{"formula": "K3Nb2AsSe11", "sg": "Cc", "xc": "r²SCAN", "binding energy per atom relative to free atoms [eV per atom]": 3.57}
{"formula": "fcc Ca", "sg": "Fm-3m", "experimental value": "cohesive energy = 1.83 eV per atom", "xc": "r2SCAN+rVV10", "binding energy per atom relative to free atoms [eV per atom]": 2.21}
{"formula": "Ce3 Ga3 Ge2 O10 S3", "sg": "P-62c", "xc": "r2SCAN+rVV10", "binding energy per atom relative to free atoms [eV per atom]": 5.63}